DFT results

orthorhombic LiMnC (space group Fddd) / DFT-r2SCAN / total magnetic moment per atom: 0.00 μB/atom
tetragonal MgLa₃Ce₃Sn (space group P4̄m2) / rMS-RPBEl / total magnetic moment per atom: 0.53 μB/atom
monoclinic Ca₂MgAg₃ (space group P2₁/m) / DFT-r2SCAN / total magnetic moment per atom: 0.00 μB/atom
NpSi2 (space group C2/c), +3% biaxial strain in the (010) plane / PBEsol+SOC / total magnetic moment per atom: 0.00 μB/atom
tetragonal Ti₂RuAl (space group P4/mmm) / DFT-r2SCAN / total magnetic moment per atom: 0.00 μB/atom
rhombohedral MgMn(BO₃)₂ (space group R3̄) / r2SCAN+U / total magnetic moment per atom: 0.00 μB/atom
rhombohedral CaFe₂O(BO₃)₂ (space group R32) / r2SCAN+U / total magnetic moment per atom: 0.00 μB/atom
rhombohedral Ge₂S₃ (space group R3̄) / r2SCAN+rVV10 / total magnetic moment per atom: 0.00 μB/atom
monoclinic CsVF₅ (space group C2/c) / r2SCAN+U / total magnetic moment per atom: 0.14 μB/atom
cubic NaReF₆ (space group Fm3̄m) / DFT-PBEsol / total magnetic moment per atom: 0.25 μB/atom
orthorhombic Co₃Al₂B₂ (space group Cmmm), (100)-oriented surface, 7.3 Å thick film / vdW-DF-C09 / total magnetic moment per atom: 0.08 μB/atom
Ta2MnRu3 (space group P4/mmm) / DFT-r2SCAN / total magnetic moment per atom: 0.00 μB/atom
cubic YPdPt₄ (space group F4̄3m) / DFT-r2SCAN / total magnetic moment per atom: 0.00 μB/atom
double perovskite Sr₂CrSbO₆ (space group C2/m), spin-parallel state / DFT-HSE06 / total magnetic moment per atom: 0.30 μB/atom
triclinic Rb₂Ni₂UTe₄ (space group P1̄) / r2SCAN+rVV10 / total magnetic moment per atom: 0.00 μB/atom
Zn2Ni12CuAg (space group Cmmm) / DFT-PBEsol / total magnetic moment per atom: 0.30 μB/atom
tetragonal Cs₂IrCl₂Br₄ (space group I4/mmm) / v2-sregTM / total magnetic moment per atom: 0.11 μB/atom
pyrochlore Y₂Pt₂O₇ / r2SCAN+rVV10 / total magnetic moment per atom: 0.00 μB/atom
rhombohedral Ac₂MgTiO₆ (space group R3̄) / DFT-r2SCAN / total magnetic moment per atom: 0.00 μB/atom
rhombohedral Ce₃AmZr₄O₁₄ (space group R3̄m) / r2SCAN+U / total magnetic moment per atom: 0.41 μB/atom
tetragonal CoPt₄Zn (space group P4/mmm) / DFT-r2SCAN / total magnetic moment per atom: 0.47 μB/atom
kutnahorite (CaMn(CO₃)₂) / r2SCAN+rVV10 / total magnetic moment per atom: 0.00 μB/atom
orthorhombic Eu₃FeO₆ (space group Cmc2₁) / r2SCAN+U / total magnetic moment per atom: 1.30 μB/atom
monoclinic ordered MnI₁.₅Cl₀.₅ (space group C2/m) / r2SCAN+U+rVV10 / total magnetic moment per atom: 0.00 μB/atom